RuAl(110) on MgF2(100) (rutile structure); r2SCAN+rVV10; interfacial spacing d: 2.26 Å
In0.756Al0.244As in F-43m, random alloy; r2SCAN+rVV10; mean nearest-neighbour In–As distance: 2.63 Å; mean nearest-neighbour Al–As distance: 2.48 Å
A15 V3Au in Pm-3n; r2SCAN; largest sphere-integrated spin magnetisation: 1.15 Bohr magnetons; energy difference E_non-AM − E_AM between the most stable non-altermagnetic and altermagnetic orders: -28 meV per magnetic atom
orthorhombic BaLaON in Pca21, calculated at 600 K; r2SCAN; κ_ph ∥ a: 2.4 W/(m·K); κ_L along b: 1.8 W/(m·K); lattice thermal conductivity along the c axis: 4.2 W/(m·K)
trigonal SrMnTeO6 in P312; PBEsol; reciprocal of the direction-averaged inverse hole effective mass: 3.686 mₑ; Voigt–Reuss–Hill shear modulus: 50.52 GPa; Young's modulus (Voigt–Reuss–Hill average): 130.8 GPa; elastic constant C11: 231.8 GPa; elastic constant C12: 104.4 GPa; elastic constant C13: 58.15 GPa
CaAgAs in F-43m; HSE06 (remark: doubtful: the gap is so narrow that the bands may be crossed or inverted); calculated band gap: 0.10 eV
Ti3AgC in Cmcm; r2SCAN; E_form: -0.42 eV per atom
P212121 BaSiO3(001) on F-43m AlP(100); r2SCAN+rVV10; work per unit area to separate the interface into two free surfaces: 1.34 J m-2; minimum interfacial distance: 1.77 Å; potential step due to the interface dipole: -2.92 eV